Task: estimate the DFT (r2SCAN) result for the Li-Sr-Bi compound Li$_2$SrBi$_2$ (space group P4/nmm).
Answer: RMS Fermi velocity v$_F$,rms 9.70 10⁵ m/s, ω$_p$,a 5.81 eV, b-axis plasma frequency 5.81 eV and plasma frequency ω$_p$ along c 0.76 eV

Task: estimate the r²SCAN+rVV10 with HSE06 band edges result for Si (100) (Fd$\bar{3}$m) covered by AlO$_2$H (100) (Pnma), coincidence cell 2.
Answer: VBO (AlO$_2$H relative to Si) -4.16 eV and CBO (AlO$_2$H relative to Si) 2.57 eV

Task: estimate the DFT (r2SCAN) result for Ti$_3$PdO (titanium palladium oxide) (space group Cmcm).
Answer: 450 nm reflectance 52 %, 550 nm reflectance 57 %, 633 nm reflectance 61 % and 650 nm reflectance 61 %

Task: estimate the r²SCAN+rVV10 result for the Ba-Sn-Bi compound Ba$_2$SnBi$_2$ (space group Immm).
Answer: modulus of rigidity (G) 18.9 GPa, tensile modulus 48.3 GPa, Poisson coefficient 0.28, mass density 7.16 g/cm³, modulus of hydrostatic compression 36.3 GPa and universal anisotropy factor A$_U$ 0.96

Task: estimate the r²SCAN+rVV10 result for PbNpBr$_6$ (lead neptunium bromide) (space group R$\bar{3}$).
Answer: energy above the ground-state hull 0.0 meV per atom, E$_{coh}$ 3.51 eV atom⁻¹, mass density 5.60 g/cm³ and energy of formation including the spin-orbit interaction -1.359 eV atom⁻¹

Task: estimate the DFT (r2SCAN) result for the Ti-Pd-Cu compound TiPd$_4$Cu$_5$ (space group P$\bar{1}$).
Answer: average net Bader charge per Ti atom 1.54 e, average net Bader charge per Pd atom -0.47 e and average net Bader charge per Cu atom 0.07 e

Q: What does r²SCAN with spin–orbit coupling give for Cs2TlI3 (space group Immm)?
A: The magnitude of the valence-band spin splitting is 0.00 meV, the linear-in-k valence-band spin-splitting parameter is 0.00 eV Å, the conduction-band spin splitting is 0.00 meV and the SOC-induced spin-splitting parameter α (conduction band) is 0.00 eV Å.

Task: estimate the DFT-LDA result for RbKMgGeO$_4$ (space group I$\bar{4}$).
Answer: modulus of rigidity (Hill average) 20.16 GPa, Young's modulus E in the Hill approximation 54.67 GPa, elastic stiffness c11 139.9 GPa, elastic stiffness c12 35.71 GPa, elastic stiffness c13 54.34 GPa and elastic stiffness c33 57.09 GPa